Q: What does r2SCAN+rVV10 and r2SCAN give for As3Ga2In (space group No. 9)?
A: The α_e is 0.055, the polaron binding energy E_pol (electron) is 1.8 meV, the electron polaron mass is 0.040 m0, the α_h is 0.171, the polaron binding energy for holes is 5.5 meV and the average LO phonon energy is 32 meV.

Task: estimate the LDA (VWN) result for the (010) surface of Nb5Mo (space group Cmmm) (6.8 Å film).
Answer: density of states within about 0.2 eV of the Fermi energy 1.171 states/eV per atom

Q: What does r2SCAN+U give for CrO8V3 (space group No. 8)?
A: The conduction-band density-of-states effective mass is 4.6 m0, the effective DOS N_c (T = 300 K) is 2.5e+20 per cm³, the energy separation to the next conduction band of the same spin is 0.20 eV, the absolute energy difference between the majority- and minority-spin conduction band edges is 0.86 eV, the hole mass is 5.9 m0 and the effective hole mass for density of states calculations is 9.1 m0.

Q: What does DFT (r2SCAN) give for CsMo2O8Pr (space group No. 49)?
A: The oxygen 2p occupation number per atom is 4.8 and the occupied O 2p band center relative to the valence band maximum is -1.87 eV.